Simulation summary

r²SCAN gives Al4Au3CuSr2 [P-4m2, no. 115] an E_form of -0.59 eV per atom. a learned potential predicts that GaZnAgS3 [Cm, no. 8] (pair: Ag Zn) has a lowest two-atom swap energy from a machine-learned potential (MLIP-relaxed cells, no DFT relaxation) of 0.51 eV and a MLIP energy of the most stable alternative ordering relative to the crystal (smallest cells, or any cell if clearly below the crystal, relaxed with the MLIP but not DFT) of 5 meV per atom. r²SCAN predicts that Rh2YB2 [Fddd, no. 70] has a DOS(E_F) of 0.39 per eV per atom. r²SCAN+U predicts that MgCu3Ge2O8 [P4_32_12, no. 96] has a modulus of rigidity (G) of 73 GPa and a Young's modulus (Y) of 189 GPa. r²SCAN predicts that a (21-34)-oriented BiLa6O12 surface [R-3, no. 148] (top layer 2 O, then LaO) has a work function Φ of 4.90 eV. r²SCAN gives Zn5Ta4 [I4/mmm, no. 139] a real part of the dielectric function at 633 nm of 5.9 and an imaginary part of the dielectric function at 633 nm of 18. r²SCAN+rVV10 predicts that the (0001) surface of beta-GaS [P63/mmc] (ending in S over Ga) has a surface energy per unit area of 0.12 J m-2. r²SCAN+rVV10 gives hexagonal Pr(0001) deposited on tetragonal CaWO4(112) (remark: this method failed a lab check: work of separation) an ideal work of separation (W_sep) of 1.64 J m-2. r²SCAN+rVV10 predicts that UCuFrSe3 [Cmcm, no. 63] has a conduction-band effective mass along c of 1.2 m_e and a conduction-band effective mass along a of 5.7 m_e. r²SCAN+rVV10 gives single-layer MoSSe (S side down)/Nb2CS2 a rigid work of separation of 0.364 J m-2, an interlayer distance of 3.08 Å, a WF of the contact of 5.78 eV and a change in vacuum level upon adsorption of the 2D material of -0.933 eV. r²SCAN+rVV10 gives C5H5NO4S [P2_12_12_1, no. 19] a principal EFG component V_zz at the N site of 2.75 ×10²¹ V/m², an EFG asymmetry parameter η at the N site of 0.61, a N NQCC (absolute value) of 1.36 MHz, a highest NQR transition frequency for N of 1.23 MHz, a principal EFG component V_zz at the S site of -1.82 ×10²¹ V/m² and an EFG asymmetry parameter η at the S site of 0.33. r²SCAN+rVV10 predicts that SnSbTeSe2 [P2_1/m, no. 11] has a minimum Sn–Se interatomic distance of 2.73 Å, a minimum Sb–Se interatomic distance of 2.74 Å and a minimum Sb–Te interatomic distance of 3.05 Å. LAK predicts that NaAl11O17 [P63/mmc] has a polycrystalline shear modulus G of 76.0 GPa, an effective isotropic Young modulus Y of 198 GPa, a ν_iso of 0.301, a C11 of 350 GPa, a C12 of 135 GPa and a C13 of 67.3 GPa. When it is measured, the Young's modulus is 210 GPa (β-Al2O3), the Poisson's ratio is 0.25 (β-Al2O3), the C11 is 351 GPa (beta alumina, single crystal, optical interferometry) and the C12 is 136 GPa (beta alumina, single crystal, optical interferometry). HSE06 predicts that Er2CF2 [P-3m1, no. 164] (remark: 4f levels left out) has a theoretical minimum direct energy gap of 2.20 eV. HSE06 gives In2GeS [Pmn2_1, no. 31] (P = 3 GPa) a theoretical VBM–CBM gap of 0.00 eV. HSE06 gives CoAlO3 [R3c] a bulk modulus calculated with the HSE06 hybrid functional of 269 GPa, a G_HSE06 of 171 GPa and an elastic modulus E at the HSE06 level of 424 GPa. r²SCAN gives the Mg_Ga-S_N associate in α-gallium(III) nitride a lowest total energy found for defects 3.23 Å apart minus that of the nearest pair in the 0 charge state of 0.06 eV, a lowest total energy found for defects 3.73 Å apart minus that of the nearest pair in the 0 charge state of 0.20 eV, a lowest total energy found for defects 3.74 Å apart minus that of the nearest pair in the 0 charge state of 0.23 eV and a lowest total energy found for defects 4.54 Å apart minus that of the nearest pair in the 0 charge state of 0.29 eV. r²SCAN predicts that Pd2Mg4Ca [P4_2/mnm, no. 136] has a V/N of 21.0 Å^3/atom. r²SCAN+rVV10 shifted to the HSE06 gap gives NiN2Se2 [C2/m, no. 12] a refractive index in the long-wavelength limit of 3.68, an ε_inf of 13.5, an index of refraction n for 589 nm light of 2.46, an optical anisotropy Δn in the long-wavelength limit of 1.580, an optical birefringence at 589 nm of 0.622 and a direct-transition absorption onset at α = 1 × 10⁴ cm⁻¹ of 1.16 eV. HSE06 gives the Cu_Zn-S_O associate in wurtzite zinc(II) oxide (remark: Cu_Zn–S_O can rearrange into a lower defect) a net spin magnetic moment m_s at defect charge +2 of 1 μ_B, a net spin magnetic moment m_s at defect charge +1 of 2 μ_B and a net spin magnetic moment m_s at defect charge 0 of 1 μ_B. HSE06 gives NiCu [Pmma, no. 51] (keeping the CuPt lattice) a density of states within about 0.2 eV of the Fermi energy of 0.276 states/eV per atom, a spin polarization P close to the Fermi level of -13.42 % and a maximum spin magnetic moment on a single atom of 1.001 μ_B. r²SCAN gives orthorhombic perovskite gadolinium orthogallate a √⟨u²⟩ per Cartesian component for Gd at 298 K of 0.066 Å, a √⟨u²⟩ per Cartesian component for Ga at 298 K of 0.060 Å and a √⟨u²⟩ per Cartesian component for O at 298 K of 0.073 Å. r²SCAN predicts that In12TiLa3 [P4/mmm, no. 123] has a bulk elastic modulus of 55 GPa. r²SCAN predicts that Cr3InZn2S8 [R-3m, no. 166] has an average Bader charge of Zn of 0.99 e, an average Bader charge of In of 1.46 e, an average Bader charge of Cr of 1.44 e and an average Bader charge of S of -0.97 e. r²SCAN+U predicts that AuCoF5 [C2/c, no. 15] has a m_e* (DOS) of 8.5 m_e, an effective density of states for electrons at T = 300 K of 6.2e+20 per cm³, an energy of the next same-spin conduction band above the lowest conduction band of 0.06 eV, a m_h* of 12 m_e, a density of states effective mass of holes of 17 m_e and a valence-band effective DOS at 300 K of 1.8e+21 per cm³. r²SCAN+D3(BJ) predicts that a two-dimensional crystal of Al2Si2P3Br3 [P31m, no. 157] (4 layers thick) (remark: doubtful) has a surface electron affinity (EA) of 4.34 eV. r²SCAN with spin–orbit coupling predicts that ZnInON [Pmc21] (remark: The undoped crystal's own electrons and holes change the coefficient by 10 μV/K or more up to 10¹⁸ per cm³ at 300 K, up to 10¹⁹ at 600 K and up to 10²⁰ at 900 K, and the second set's often at heavier doping and lower temperature too. Those values, of which some even have their sign reversed, hang on the gap, and on giving electrons and holes the same relaxation time. r2SCAN usually makes a gap too narrow. HSE06 gives these bands a gap of 1.10 eV) has an intrinsic Seebeck coefficient along the a axis at 300 K of -116 μV/K, an intrinsic Seebeck coefficient along the a axis at 600 K of -22 μV/K, an intrinsic Seebeck coefficient along the a axis at 900 K of 5 μV/K, a Seebeck tensor component S_bb at 300 K without doping of -299 μV/K, a Seebeck tensor component S_bb at 600 K without doping of -176 μV/K and a Seebeck tensor component S_bb at 900 K without doping of -145 μV/K. r²SCAN predicts that SrFeN3 [Cmcm] (remark: has imaginary modes; without LO-TO splitting) has a maximum zone-center phonon frequency (no LO-TO splitting) of 1584 cm⁻¹. r²SCAN+U predicts that NiP2O6 [C2/c] has a modulus of rigidity (G) of 61.0 GPa, a Young's modulus (Y) of 152 GPa, a lateral contraction ratio ν of 0.25, a mass per unit volume of 3.60 g/cm3, a bulk modulus B of 98.6 GPa and a universal anisotropy index (5G_V/G_R + K_V/K_R − 6) of 0.47. r²SCAN+rVV10 predicts that monoclinic CuAl(001) deposited on tetragonal AgGaS2(101) has a shortest film–substrate distance of 2.26 Å and a dipole-induced potential shift at the interface of -0.254 eV. r²SCAN gives RhSbS [P213] (remark: signs depend on the cell's orientation) a piezoelectric charge constant (d14) of -1.6 pC/N. r²SCAN+rVV10 gives rhombohedral KTbS2(10-14) deposited on orthorhombic CsPbBr3(010) an ideal work of separation (W_sep) of 0.616 J m-2, a shortest film–substrate distance of 2.78 Å and a dipole-induced potential shift at the interface of -0.996 eV.